{"compound": "film of Lu on InP (001)", "method": "r²SCAN with HSE06 band edges", "remark": "this method failed a lab check: a barrier's change between two contacts on one III–V crystal; this method failed a lab check: a barrier's change between two nitrides or other such compounds on Si or Ge", "n-SBH [eV]": 0.186, "p-SBH [eV]": 1.15}
{"compound": "CuSnF6", "space_group": "P-1", "method": "PBEsol+U", "static dielectric constant ε_0": 5.8}